Computed values

When CuAu-ordered CuInS<sub>2</sub> (No. 115) (under biaxial strain of +0.5% in the (001) plane) is calculated with PBEsol, the energy relative to the unstrained cell is 0.242 meV/atom and the mean in-plane stress, positive in tension is 0.381 GPa.
We ran r2SCAN on NbMnFe<sub>4</sub> (No. 216) and found that its wavelength (dip in reflectance) is 420 nm and its reflectance (dip in reflectance) is 49 %.
We ran HSE06 on rutile SnO<sub>2</sub> (No. 136) (uniaxial strain ε = +1.2% along [001]) and found that its computed smallest direct gap is 2.706 eV. Measurements on unstrained SnO2 (P42/mnm) find a band gap of 3.6 eV (bulk).
When cubic TaN(100) on LiTaO<sub>3</sub>(11-20) is calculated with r2SCAN+rVV10 (remark: this method failed a lab check: work of separation), the work of separation is 2.05 J/m².
We ran rev-vdW-DF2 on GaS (P-62c) and found that its barrier to sliding is 0.31 meV/Å² and its barrier to sliding, at the harder gap if there are two is 0.31 meV/Å².
When CaAgAsO<sub>4</sub> (No. 82) is calculated with PBEsol, the static dielectric constant is 7.8.
We ran r2SCAN on AuRu(SO4)2 (P-1) and found that its electrons per atom (filled shells, Au 5d) is 9.6, its band centre from the valence band top (filled shells, Au 5d) is -1.77 eV, its electrons per atom (filled shells, Ru 4d) is 6.2, its band centre from the valence band top (filled shells, Ru 4d) is -2.30 eV, its electrons per atom (filled shells, S 3p) is 1.2 and its band centre from the valence band top (filled shells, S 3p) is -8.46 eV.
We ran r2SCAN on Zn<sub>4</sub>MnSe<sub>4</sub>S (No. 44) (remark: without LO-TO splitting) and found that its highest zone-center phonon is 300 cm-1.
We ran r2SCAN+U+rVV10 on Fe<sub>2</sub>GaCl<sub>8</sub> (No. 8) (remark: Some of its fitted couplings may be false, so none of these values can be relied on) and found that its Curie Weiss temperature is 8.5 K.
When MnZn<sub>2</sub>Al (No. 123) is calculated with r2SCAN + SOC, the magnetic anisotropy constant is 0.16 MJ/m³, the magnetic anisotropy energy is 0.055 meV per magnetic atom, the magnetic anisotropy field is 0.63 T, the magnetic hardness parameter is 0.71, the bound on the energy product is 79 kJ/m³ and the spin magnetisation is 0.63 T.
We ran r2SCAN+rVV10 on BaOs<sub>2</sub>F<sub>12</sub> (No. 2) and found that its electron density of states mass is 26 m_e, its effective density of conduction states at 300 K is 3.4e+21 per cm³, its distance to the next conduction band of its spin is 0.02 eV, its hole density of states mass is 26 m_e, its effective density of valence states at 300 K is 3.4e+21 per cm³ and its distance to the next valence band of its spin is 0.00 eV.
We ran r2SCAN+rVV10 on Ni5RhSe12 (C2/m) and found that its formation energy is -0.36 eV/atom.
When MgGaAlTe3Se (P1) is calculated with r2SCAN+rVV10 and r2SCAN, the largest shear thickness coupling k2 is 0.8 %, the largest clamped film e31f is 0.15 C/m² and the largest harvesting figure is 0.26 GPa.
We ran r2SCAN on a Th<sub>2</sub>AlH<sub>4</sub>(101) slab (No. 140) (terminated by Th over H) and found that its work function is 3.00 eV.
We ran PBEsol + SOC on BaPtSb (P-6m2) and found that its phonon energy below which half of the resistivity at 77 K lies is 6.1 meV.
We ran PBEsol+D3 on Ga<sub>2</sub>AlP<sub>3</sub> (No. 36) (remark: doubtful: it includes the strain energy of another functional's geometry) and found that its formation energy is -0.45 eV/atom.
When U<sub>2</sub>Am<sub>3</sub>O<sub>10</sub> (No. 12) is calculated with r2SCAN+U, the plasma frequency is 1.02 eV, the rms Fermi velocity is 1.08 ×10⁵ m/s, the resistivity times mean free path is 55.9 ×10⁻¹⁶ Ω m², the lowest plasma frequency is 0.69 eV, the highest plasma frequency is 1.36 eV and the resistivity times mean free path along best axis is 35.7 ×10⁻¹⁶ Ω m².
When HgP<sub>2</sub> (No. 96) is calculated with r2SCAN, the elastic constant (C11) is 92.9 GPa, the elastic constant (C12) is 46.1 GPa, the elastic constant (C13) is 47.8 GPa, the elastic constant (C33) is 111 GPa, the elastic constant (C44) is 37.1 GPa and the elastic constant (C66) is 43.6 GPa.
When RbRhS<sub>2</sub> (No. 166) is calculated with HSE06, the computed band gap is 2.11 eV.
When Na3CuSnSe4 (P2_1/c) is calculated with r2SCAN+rVV10, the elastic constant (C44) is 14.1 GPa, the elastic constant (C55) is 13.5 GPa, the elastic constant (C66) is 13.6 GPa, the elastic constant (C15) is 4.5 GPa, the elastic constant (C25) is -0.6 GPa and the elastic constant (C35) is 1.8 GPa.
We ran LDA on 1T-HfSe2 (P-3m1) (+1.6% uniaxial strain along [1-100]) and found that its lowest optical phonon at the zone centre (negative if imaginary) is 99.28 cm⁻¹.
When the interface of AlP<sub>0.1875</sub>As<sub>0.8125</sub> with Ga<sub>0.25</sub>Al<sub>0.75</sub>As (substrate: GaAs(001)) is calculated with HSE06 + SOC, the electron barrier from the first layer into the second is 0.224 eV, the hole barrier from the first layer into the second is -0.222 eV, the computed first layer's gap is 1.96 eV and the computed second layer's gap is 1.96 eV.
We ran r2SCAN+rVV10 on C<sub>20</sub>H<sub>14</sub>SSe (No. 2) and found that its distance to the next valence band is 0.02 eV.
When SbP<sub>5</sub> (No. 8) (at a temperature of 300 K) is calculated with r2SCAN+rVV10, the lattice thermal conductivity is 6.9 W/(m K), the isotopically pure lattice thermal conductivity is 6.9 W/(m K), the lattice thermal conductivity in 100 nm grains is 5.0 W/(m K), the lattice thermal diffusivity is 4.5 mm²/s, the isochoric heat capacity is 1.54 MJ/(m³ K) and the heat capacity weighted anharmonic linewidth percent of frequency is 1.0.
We ran r2SCAN on Y<sub>2</sub>MgF<sub>8</sub> (No. 12) and found that its mean Bader charge (Y) is 2.42 e, its mean Bader charge (Mg) is 1.80 e and its mean Bader charge (F) is -0.83 e.
We ran PET-OMat-S+D3(BJ) (machine-learned potential) on Pd<sub>3</sub>Ta<sub>2</sub>S<sub>8</sub> (No. 164) and found that its elastic constant C44 is 8.48 GPa and its Poisson's ratio (Hill average) is 0.339.
When the complex formed by a substitutional N impurity at the O site and a substitutional N impurity at the O site in MgO (No. 225) is calculated with HSE06, the binding energy (positive if they attract) (Fermi level at mid-gap) is -0.36 eV, the binding energy (positive if they attract) (Fermi level at the conduction band's bottom) is -0.52 eV and the binding energy (positive if they attract) (between neutral defects) is 0.18 eV.
When Tl<sub>4</sub>Nb<sub>2</sub>S<sub>11</sub> (No. 2) is calculated with r2SCAN, the formation energy is -0.67 eV/atom.
When a FeV<sub>2</sub>O<sub>4</sub>(110) slab (No. 88) (terminated by a half layer of Fe over V<sub>2</sub>O<sub>4</sub>) is calculated with r2SCAN+U, the outer atoms move out from slab middle (Fe) is -0.90 Å.
We ran r2SCAN on CaPd<sub>2</sub>Au<sub>3</sub> (No. 191) (remark: −1.19 eV and −0.88 eV on other faces) and found that its adsorption energy of OH by r2SCAN is -1.28 eV.
We ran r2SCAN+rVV10 shifted to the HSE06 gap on Na2AgSbCl6 (R3) and found that its onset of direct absorption at 1 per μm is 3.88 eV, its computed onset above band gap is 0.50 eV, its onset of direct absorption at 10 per μm is 3.90 eV, its direct absorption at 589 nm is 0.00 per μm and its efficiency of an ideal solar cell 0.5 μm thick by direct absorption is 0.1 %.
We ran r2SCAN on La<sub>5</sub>Ge<sub>5</sub>Si<sub>2</sub> (No. 12) and found that its nearest neighbours (Ge–Si) is 2.43 Å, its nearest neighbours (Ge–Ge) is 2.79 Å, its nearest neighbours (La–Ge) is 3.10 Å and its nearest neighbours (La–Si) is 3.12 Å.